Within PET-MAD-S 1.6 (machine-learned potential), As3 Fe2 Pt2 Sb1 Zr4 (C2) is found to have a volume of the conventional unit cell of 448.5 Å³ and a number of formula units Z of 2.

Na2LaSbTe4 (P2/m) was studied in GGA-PBEsol, where its volume of the conventional unit cell equals 258.3 Å³ and its number of atoms in the cell equals 8.

Within MACE-MPA-0 (machine-learned potential), Hf1 O6 Pb2 Sn1 (I4/m) is found to have a volume of the conventional unit cell (Z = 2) of 281.1 Å³.

Within PET-MAD-S 1.6 (machine-learned potential), Pb1 S1 Te5 Zn5 (P3m1) is found to have a volume of the conventional unit cell (Z = 1) of 351.5 Å³ and a volume per atom of 29.29 Å³.

Within GGA-PBEsol, Cd1 Sb4 Sn2 Zn1 (I-4) is found to have a volume of the conventional unit cell of 522.2 Å³, a number of formula units Z of 2 and a volume per atom of 32.64 Å³.

Within r²SCAN, Al1 Cd1 Cu1 Te3 (Cm) is found to have a volume of the conventional unit cell (12 atoms) of 357.7 Å³ and a volume per atom of 29.81 Å³.

Within r2SCAN+SOC, vacancy-ordered double perovskite Rb2WCl6 (Fm-3m) is found to have a volume of the conventional unit cell of 998.9 Å³, a number of atoms in the cell of 36 and a volume per atom of 27.75 Å³.

Within BEEF-vdW, Li2 W3 (I4/mmm) is found to have a volume of the conventional unit cell of 157.2 Å³ and a number of formula units Z of 2.

Within r²SCAN, Ag6 Mg1 Zn6 (Immm) is found to have a volume of the conventional unit cell of 420.2 Å³, a number of formula units Z of 2 and a volume per atom of 16.16 Å³.

Within r²SCAN, Be1 Cd1 Hg2 Te4 (I-42m) is found to have a volume of the conventional unit cell of 506.9 Å³ and a number of atoms in the cell of 16.

Within r²SCAN, Ca1 Mg6 Si2 (P4/mmm) is found to have a volume of the conventional unit cell (Z = 1) of 196.9 Å³ and a volume per atom of 21.88 Å³.

Within SCAN+rVV10, Au2 Hf1 Zr1 (Pmmm) is found to have a volume of the conventional unit cell of 74.86 Å³, a number of atoms in the cell of 4 and a volume per atom of 18.71 Å³.